[r²SCAN] Mg5CuGa2 (space group P63/mmc): energy above hull (E_hull) = 33 meV per atom, cohesive energy per atom = 2.40 eV per atom, density of states at the Fermi level = 0.21 per eV per atom, band-structure Sommerfeld coefficient γ_band = 3.84 mJ/(mol K²), crystal density = 3.45 g/cc
[r²SCAN] LaRh₃P₂ (space group C2/m): energy above hull (E_hull) = 27 meV per atom, cohesive energy per atom = 5.64 eV per atom, density of states at the Fermi level = 0.33 per eV per atom, band-structure Sommerfeld coefficient γ_band = 4.68 mJ/(mol K²), crystal density = 8.69 g/cc
[r²SCAN] Sr₂Pd₃ZnSi₄ (space group P4̄m2): energy above hull (E_hull) = 36 meV per atom, cohesive energy per atom = 4.24 eV per atom, density of states at the Fermi level = 0.37 per eV per atom, band-structure Sommerfeld coefficient γ_band = 8.8 mJ/(mol K²), crystal density = 6.02 g/cc
[r²SCAN] YRh₆Zn₅ (space group Immm): energy above hull (E_hull) = 22 meV per atom, cohesive energy per atom = 4.18 eV per atom, density of states at the Fermi level = 0.44 per eV per atom, band-structure Sommerfeld coefficient γ_band = 12.5 mJ/(mol K²), crystal density = 10 g/cc
[r²SCAN] LaAg₂IrO₆ (space group P2₁/c): energy above hull (E_hull) = 89 meV per atom, cohesive energy per atom = 4.62 eV per atom, density of states at the Fermi level = 0.40 per eV per atom, band-structure Sommerfeld coefficient γ_band = 9.5 mJ/(mol K²), crystal density = 7.92 g/cc, DFT+SOC formation energy = -1.249 eV per atom
[r²SCAN] ThIrAl (space group P6̄2m): energy above hull (E_hull) = 0.0 meV per atom, cohesive energy per atom = 6.58 eV per atom, density of states at the Fermi level = 0.52 per eV per atom, band-structure Sommerfeld coefficient γ_band = 3.66 mJ/(mol K²), crystal density = 12.1 g/cc, DFT+SOC formation energy = -1.034 eV per atom
[r²SCAN+rVV10] V₂WSe₆ (space group C2/m): energy above hull (E_hull) = 88 meV per atom, cohesive energy per atom = 4.52 eV per atom, density of states at the Fermi level = 0.26 per eV per atom, band-structure Sommerfeld coefficient γ_band = 5.40 mJ/(mol K²), crystal density = 6.75 g/cc, DFT+SOC formation energy = -0.683 eV per atom
[r²SCAN] Li₂UNb₃N₆ (space group C2/m): energy above hull (E_hull) = 28 meV per atom, cohesive energy per atom = 6.06 eV per atom, density of states at the Fermi level = 0.27 per eV per atom, band-structure Sommerfeld coefficient γ_band = 7.7 mJ/(mol K²), crystal density = 7.83 g/cc, DFT+SOC formation energy = -1.353 eV per atom
[r²SCAN] SmNiGa (space group Pnma): energy above hull (E_hull) = 0.0 meV per atom, density of states at the Fermi level = 0.59 per eV per atom, band-structure Sommerfeld coefficient γ_band = 4.17 mJ/(mol K²), crystal density = 8.36 g/cc
[r²SCAN] Sr₂NiPdIn₄ (space group Amm2): energy above hull (E_hull) = 26 meV per atom, cohesive energy per atom = 3.30 eV per atom, density of states at the Fermi level = 0.40 per eV per atom, band-structure Sommerfeld coefficient γ_band = 7.60 mJ/(mol K²), crystal density = 6.88 g/cc
[r²SCAN] Ti4CoNi (space group F-43m): energy above hull (E_hull) = 21 meV per atom, cohesive energy per atom = 4.94 eV per atom, density of states at the Fermi level = 0.86 per eV per atom, band-structure Sommerfeld coefficient γ_band = 12.18 mJ/(mol K²), crystal density = 5.83 g/cc
[r²SCAN] CaTiPd₆ (space group P4/mmm): energy above hull (E_hull) = 16 meV per atom, cohesive energy per atom = 4.52 eV per atom, density of states at the Fermi level = 0.61 per eV per atom, band-structure Sommerfeld coefficient γ_band = 11.44 mJ/(mol K²), crystal density = 9.47 g/cc
[r²SCAN] Nb₃Al₃N (space group Fd3̄m): energy above hull (E_hull) = 42 meV per atom, cohesive energy per atom = 5.70 eV per atom, density of states at the Fermi level = 0.45 per eV per atom, band-structure Sommerfeld coefficient γ_band = 7.35 mJ/(mol K²), crystal density = 6.19 g/cc
[r²SCAN] V₁₂CrSn₃ (space group Pmmm): energy above hull (E_hull) = 39 meV per atom, cohesive energy per atom = 4.40 eV per atom, density of states at the Fermi level = 0.84 per eV per atom, band-structure Sommerfeld coefficient γ_band = 31.8 mJ/(mol K²), crystal density = 7.20 g/cc, DFT+SOC formation energy = -0.071 eV per atom
[r²SCAN] Fe₃Ni₃Ga₂ (space group Pmmm): energy above hull (E_hull) = 50 meV per atom, cohesive energy per atom = 4.39 eV per atom, density of states at the Fermi level = 0.44 per eV per atom, band-structure Sommerfeld coefficient γ_band = 8.32 mJ/(mol K²), crystal density = 8.52 g/cc
[r²SCAN] Mg₂TiPd₃ (space group P4/mmm): energy above hull (E_hull) = 9 meV per atom, cohesive energy per atom = 4.05 eV per atom, density of states at the Fermi level = 0.70 per eV per atom, band-structure Sommerfeld coefficient γ_band = 9.96 mJ/(mol K²), crystal density = 7.23 g/cc
[r²SCAN] Mg₅Pd (space group Pmma): energy above hull (E_hull) = 52 meV per atom, cohesive energy per atom = 2.34 eV per atom, density of states at the Fermi level = 0.37 per eV per atom, band-structure Sommerfeld coefficient γ_band = 5.28 mJ/(mol K²), crystal density = 3.09 g/cc
[r²SCAN] Pt₂ZnIn₂ (space group P3̄m1): energy above hull (E_hull) = 30 meV per atom, cohesive energy per atom = 4.11 eV per atom, density of states at the Fermi level = 0.28 per eV per atom, band-structure Sommerfeld coefficient γ_band = 3.35 mJ/(mol K²), crystal density = 12.25 g/cc, DFT+SOC formation energy = -0.561 eV per atom
[r²SCAN] ErRuGa₃ (space group Pm3̄m): energy above hull (E_hull) = 0.0 meV per atom, density of states at the Fermi level = 0.31 per eV per atom, band-structure Sommerfeld coefficient γ_band = 3.65 mJ/(mol K²), crystal density = 9.31 g/cc
[r²SCAN] BaRuIrSi₂ (space group I4̄m2): energy above hull (E_hull) = 19 meV per atom, cohesive energy per atom = 5.78 eV per atom, density of states at the Fermi level = 0.33 per eV per atom, band-structure Sommerfeld coefficient γ_band = 3.95 mJ/(mol K²), crystal density = 7.94 g/cc, DFT+SOC formation energy = -0.809 eV per atom
[r²SCAN+rVV10] Sc₅SbTe₄ (space group Immm): energy above hull (E_hull) = 57 meV per atom, cohesive energy per atom = 4.66 eV per atom, density of states at the Fermi level = 0.66 per eV per atom, band-structure Sommerfeld coefficient γ_band = 15.4 mJ/(mol K²), crystal density = 5.66 g/cc, DFT+SOC formation energy = -1.267 eV per atom
[r²SCAN] Ca₈NiPd₂ (space group Cm): energy above hull (E_hull) = 99 meV per atom, cohesive energy per atom = 2.92 eV per atom, density of states at the Fermi level = 0.48 per eV per atom, band-structure Sommerfeld coefficient γ_band = 12.4 mJ/(mol K²), crystal density = 2.91 g/cc
[r²SCAN] Cu₂GaSe₂S (space group Cc): energy above hull (E_hull) = 2 meV per atom, cohesive energy per atom = 3.61 eV per atom, density of states at the Fermi level = 0.48 per eV per atom, band-structure Sommerfeld coefficient γ_band = 6.78 mJ/(mol K²), crystal density = 5.30 g/cc
[r²SCAN] YbPt (space group Pnma): energy above hull (E_hull) = 7 meV per atom, cohesive energy per atom = 5.05 eV per atom, density of states at the Fermi level = 2.19 per eV per atom, band-structure Sommerfeld coefficient γ_band = 10.30 mJ/(mol K²), crystal density = 14.07 g/cc, DFT+SOC formation energy = -1.192 eV per atom
[r²SCAN] AgAuSe2 (space group P21/c): energy above hull (E_hull) = 19 meV per atom, cohesive energy per atom = 2.95 eV per atom, density of states at the Fermi level = 0.23 per eV per atom, band-structure Sommerfeld coefficient γ_band = 2.20 mJ/(mol K²), crystal density = 8.38 g/cc, DFT+SOC formation energy = -0.119 eV per atom
[r²SCAN] HfFeCoB₂ (space group I4̄m2): energy above hull (E_hull) = 177 meV per atom, cohesive energy per atom = 6.18 eV per atom, density of states at the Fermi level = 0.51 per eV per atom, band-structure Sommerfeld coefficient γ_band = 6.05 mJ/(mol K²), crystal density = 10.14 g/cc, DFT+SOC formation energy = -0.553 eV per atom
[r²SCAN] Li4AgCu3F12 (space group Im-3): energy above hull (E_hull) = 19 meV per atom, cohesive energy per atom = 3.85 eV per atom, density of states at the Fermi level = 0.61 per eV per atom, band-structure Sommerfeld coefficient γ_band = 28.8 mJ/(mol K²), crystal density = 4.59 g/cc
[r²SCAN+U] Ba₂FeHfO₆ (space group Fm3̄m): energy above hull (E_hull) = 55 meV per atom, density of states at the Fermi level = 0.14 per eV per atom, band-structure Sommerfeld coefficient γ_band = 3.3 mJ/(mol K²), crystal density = 7.47 g/cc, DFT+SOC formation energy = -2.919 eV per atom
[r²SCAN] Sr₂Ir₂Zn (space group Immm): energy above hull (E_hull) = 14 meV per atom, cohesive energy per atom = 4.22 eV per atom, density of states at the Fermi level = 0.45 per eV per atom, band-structure Sommerfeld coefficient γ_band = 5.30 mJ/(mol K²), crystal density = 9.12 g/cc, DFT+SOC formation energy = -0.352 eV per atom
[r²SCAN] ScMoAl (space group Imma): energy above hull (E_hull) = 29 meV per atom, cohesive energy per atom = 4.74 eV per atom, density of states at the Fermi level = 0.69 per eV per atom, band-structure Sommerfeld coefficient γ_band = 4.89 mJ/(mol K²), crystal density = 5.17 g/cc
[r²SCAN] Ni₁₂ZnIn₃ (space group P4/mmm): energy above hull (E_hull) = 62 meV per atom, cohesive energy per atom = 4.08 eV per atom, density of states at the Fermi level = 0.63 per eV per atom, band-structure Sommerfeld coefficient γ_band = 23.8 mJ/(mol K²), crystal density = 9.44 g/cc
[r²SCAN+rVV10] La₆MgTe₈ (space group Fm3̄m): energy above hull (E_hull) = 30 meV per atom, cohesive energy per atom = 4.87 eV per atom, density of states at the Fermi level = 0.34 per eV per atom, band-structure Sommerfeld coefficient γ_band = 12.2 mJ/(mol K²), crystal density = 5.89 g/cc, DFT+SOC formation energy = -1.711 eV per atom